Compound & Space group & System & Method & Computed band gap [eV] & measured \\
\hline
Cd$_3$Na$_8$S$_7$ & #146 & - & r2SCAN & 2.30 & - \\
Hf2Pd & I4/mmm & -0.5% biaxial strain in the (001) plane & r2SCAN & 0.00 & - \\
Pb$_3$S$_2$I$_2$ & #166 & - & DD-r2SCANH with spin-orbit coupling & 1.10 & - \\
Be$_2$BaN$_2$ & #140 & keeping the SrBe$_2$N$_2$ lattice & LAK & 2.01 & - \\
SnSi$_2$O$_6$ & #5 & - & HSE06@PBE & 5.07 & - \\
GaInSrO$_4$ & #62 & - & DD-r2SCANH with spin-orbit coupling & 5.35 & - \\
WGd$_6$O$_{12}$ & #148 & - & r2SCAN+U & 3.39 & - \\
ThBeO$_3$ & #4 & - & r2SCAN+rVV10 & 4.74 & - \\
WC-type niobium nitride & #187 & biaxial ε$_∥$ = +1%, (0001) plane & PBEsol & 0.00 & unstrained NbN (phase not stated): band gap 0 eV (a metal, no gap) \\
AlLaSi & #109 & - & PBE & 0.00 & - \\
calcium tungstate & #88 & - & HSE06@PBE & 5.86 & - \\
TlSc$_2$P$_3$ & #187 & under 5 GPa & LDA (VWN) & 0.00 & - \\